YMnAl5 (P4/mmm, no. 123)
functional: r2SCAN
convex hull distance ΔE_hull: 70 meV/atom
cohesive energy: 3.93 eV atom⁻¹
density of states at the Fermi energy: 0.43 per eV per atom
bare linear specific-heat coefficient γb: 7.14 mJ/(mol K²)
ρ: 3.64 g cm⁻³

ScNb4C4 (I4/m, no. 87)
functional: r2SCAN
convex hull distance ΔE_hull: 0.0 meV/atom
cohesive energy: 7.44 eV atom⁻¹
density of states at the Fermi energy: 0.20 per eV per atom
bare linear specific-heat coefficient γb: 4.32 mJ/(mol K²)
ρ: 6.73 g cm⁻³

FeGaGe (Fddd, no. 70)
functional: PBEsol+DMFT
linear specific heat coefficient γ: 34.14 mJ/(mol K²)

LaCuW2O8 (P-1)
functional: r2SCAN, quasi-harmonic to first order, at constant pressure, with the electrons' part, if any
r2SCAN isobaric heat capacity at room temperature: 229 J/(mol K)

PbSn2Po3 (Immm, no. 71)
functional: r2SCAN+rVV10
convex hull distance ΔE_hull: 8 meV/atom
cohesive energy: 3.10 eV atom⁻¹
density of states at the Fermi energy: 0.009 per eV per atom
bare linear specific-heat coefficient γb: 0.12 mJ/(mol K²)
ρ: 8.55 g cm⁻³
E_form (SOC): -0.115 eV atom⁻¹

Zn4InGaO7 (P63/mmc)
functional: r2SCAN
bulk modulus (300 K): 159 GPa
isobaric heat capacity at room temperature: 259 J/(mol K)
specific heat c at room temperature: 0.463 J/(g K)

SnFe3 (Pm-3m, no. 221)
functional: PBEsol+DMFT
linear specific heat coefficient γ: 119.60 mJ/(mol K²)

YNi4Sn (Cmmm, no. 65)
functional: PBEsol+DMFT
linear specific heat coefficient γ: 15.948 mJ/(mol K²)

BaNb8O14 (Pbam, no. 55)
functional: r2SCAN
CV at 50 K: 48 J/(mol K)
CV at 100 K: 161 J/(mol K)
CV at 200 K: 352 J/(mol K)
CV at 298 K: 446 J/(mol K)
CV at 600 K: 536 J/(mol K)
CV at 1000 K: 559 J/(mol K)

Sc3Au2In3 (P-62m, no. 189)
functional: r2SCAN
convex hull distance ΔE_hull: 0.0 meV/atom
cohesive energy: 3.97 eV atom⁻¹
density of states at the Fermi energy: 0.49 per eV per atom
bare linear specific-heat coefficient γb: 9.28 mJ/(mol K²)
ρ: 8.60 g cm⁻³
E_form (SOC): -0.729 eV atom⁻¹

Nb4CuInC2 (P-6m2, no. 187)
functional: r2SCAN
convex hull distance ΔE_hull: 87 meV/atom
cohesive energy: 6.30 eV atom⁻¹
density of states at the Fermi energy: 0.43 per eV per atom
bare linear specific-heat coefficient γb: 8.00 mJ/(mol K²)
ρ: 8.03 g cm⁻³

Ag3SeO3F3 (R3)
functional: r2SCAN
convex hull distance ΔE_hull: 86 meV/atom
cohesive energy: 3.09 eV atom⁻¹
density of states at the Fermi energy: 0.05 per eV per atom
bare linear specific-heat coefficient γb: 1.1 mJ/(mol K²)
ρ: 6.37 g cm⁻³

ScTiMn4 (F-43m), -3% biaxial strain in the (111) plane
functional: PBEsol+DMFT
linear specific heat coefficient γ: 34.482 mJ/(mol K²)

TiNiSi4 (R-3m)
functional: PET-OMAD-S (machine-learned potential)
entropy at 298.15 K: 128.28 J/(mol K)

amorphous Se39Ge38Sb23
functional: r2SCAN+rVV10
remark: a learned potential made the glass
S_vib(300 K): 4.96 k_B per atom
zero-point vibrational energy (ZPVE): 25.5 meV/atom

CoCrP2 (P21/m, no. 11)
functional: PBEsol+DMFT
linear specific heat coefficient γ: 7.444 mJ/(mol K²)

V6Ru5Rh (C2/m, no. 12)
functional: r2SCAN
convex hull distance ΔE_hull: 27 meV/atom
cohesive energy: 5.73 eV atom⁻¹
density of states at the Fermi energy: 0.55 per eV per atom
bare linear specific-heat coefficient γb: 15.7 mJ/(mol K²)
ρ: 9.39 g cm⁻³

Ag7ScF12 (R-3, no. 148)
functional: r2SCAN
convex hull distance ΔE_hull: 28 meV/atom
cohesive energy: 3.54 eV atom⁻¹
density of states at the Fermi energy: 0.25 per eV per atom
bare linear specific-heat coefficient γb: 11.8 mJ/(mol K²)
ρ: 5.78 g cm⁻³

Ti3C2P (P63/mmc)
functional: r2SCAN
convex hull distance ΔE_hull: 1 meV/atom
cohesive energy: 6.53 eV atom⁻¹
density of states at the Fermi energy: 0.38 per eV per atom
bare linear specific-heat coefficient γb: 5.40 mJ/(mol K²)
ρ: 4.68 g cm⁻³

CuIn2Ga8 (P4/mmm)
functional: r2SCAN
convex hull distance ΔE_hull: 90 meV/atom
cohesive energy: 2.79 eV atom⁻¹
density of states at the Fermi energy: 0.36 per eV per atom
bare linear specific-heat coefficient γb: 9.2 mJ/(mol K²)
ρ: 6.62 g cm⁻³

HfCu4Si2 (P42/mnm, no. 136)
functional: r2SCAN
convex hull distance ΔE_hull: 0.0 meV/atom
cohesive energy: 4.80 eV atom⁻¹
density of states at the Fermi energy: 0.32 per eV per atom
bare linear specific-heat coefficient γb: 5.39 mJ/(mol K²)
ρ: 8.74 g cm⁻³
E_form (SOC): -0.331 eV atom⁻¹

BaLaAgTe2Se (Cmcm, no. 63)
functional: r2SCAN+rVV10
vibrational entropy at 50 K: 51.0 J/(mol K)
vibrational entropy at 100 K: 124.8 J/(mol K)
vibrational entropy at 200 K: 219.0 J/(mol K)
vibrational entropy at 298 K: 276.6 J/(mol K)
vibrational entropy at 600 K: 380.4 J/(mol K)
vibrational entropy at 1000 K: 456.6 J/(mol K)

CoNi2B3 (Cmcm), double counting: fixed, bands: r2scan, kelvin: 600
functional: r2SCAN+DMFT at 600 K with a fixed double counting
magnetic-ion character at the poorer band edge in DMFT, set to 0 if gapless or if a wide band determines the gap: 0.00 %
electronic heat capacity coefficient by DMFT: 6.6 mJ/(mol K²)

Zn2PtO4 (Imma)
functional: r2SCAN
vibrational entropy at 50 K: 9.1 J/(mol K)
vibrational entropy at 100 K: 34.3 J/(mol K)
vibrational entropy at 200 K: 88.9 J/(mol K)
vibrational entropy at 298 K: 136.5 J/(mol K)
vibrational entropy at 600 K: 241.5 J/(mol K)
vibrational entropy at 1000 K: 326.9 J/(mol K)